We ran r2SCAN meta-GGA on ScPb2TaO6 (Amm2) and found that its unit-cell volume is 276.5 Å³ and its number of formula units Z is 2. We ran BLYP on LaNiC<sub>2</sub> (Amm2) and found that its conventional cell volume (Z = 2) is 117.9 Å³. When Ti<sub>3</sub>SnO<sub>8</sub> (P2) is calculated with r2SCAN+rVV10, the volume of the unit cell is 126.8 Å³ and the number of atoms in the cell is 12. We ran rigid-ion Morse (force field) on MgGe<sub>2</sub>O<sub>5</sub> (Pbam) and found that its cell volume V (Z = 4) is 331.9 Å³. We ran r2SCAN meta-GGA on SnGeO<sub>4</sub> (I4<sub>1</sub>/a) and found that its volume of the unit cell (24 atoms) is 248.3 Å³ and its volume per atom is 10.35 Å³. We ran DFT (PBEsol) on BaSnTi<sub>2</sub>O<sub>6</sub> (Amm2) and found that its unit cell volume is 260.8 Å³ and its number of formula units Z is 2. When Ruddlesden–Popper LiLaTiO<sub>4</sub> is calculated with r2SCAN meta-GGA, the unit-cell volume is 171.6 Å³ and the number of formula units Z is 2. We ran r2SCAN meta-GGA on CuF<sub>6</sub> (R-3) and found that its volume of the conventional unit cell (hexagonal axes, 21 atoms) is 257.7 Å³. We ran r2SCAN meta-GGA on SrPdPt<sub>3</sub>B (P6/mmm) and found that its volume of the unit cell (Z = 2) is 200.5 Å³. When HgPtCl<sub>6</sub> (C2/c) is calculated with r2SCAN+rVV10, the volume of the unit cell (32 atoms) is 766.4 Å³ and the volume per atom is 23.95 Å³. When MnRh<sub>6</sub>Cd<sub>5</sub> (Cmmm) is calculated with PET-OMat-S (machine-learned potential), the unit cell volume (24 atoms) is 392.6 Å³. When Y<sub>2</sub>GaAlO<sub>6</sub> (Cm) is calculated with SevenNet-l3i5+D3(BJ) (machine-learned potential), the unit cell volume (20 atoms) is 243.7 Å³ and the volume per atom is 12.19 Å³. When PbCu12Be5Ge6Se24 (C2) is calculated with HSE06 hybrid DFT, the unit cell volume (96 atoms) is 2037 Å³. When Co<sub>4</sub>Pd (P-3m1) is calculated with PET-OMat-S (machine-learned potential), the cell volume V (10 atoms) is 118.9 Å³. We ran r2SCAN meta-GGA on Mg<sub>3</sub>Pd<sub>2</sub>AgH<sub>3</sub> (Pmmm) and found that its cell volume is 111.1 Å³ and its number of atoms in the cell is 9. We ran r2SCAN+rVV10 on K<sub>3</sub>CeY<sub>3</sub>Se<sub>8</sub> (R-3m) and found that its unit cell volume (hexagonal axes) is 1372 Å³, its number of atoms in the cell is 45 and its volume per atom is 30.50 Å³.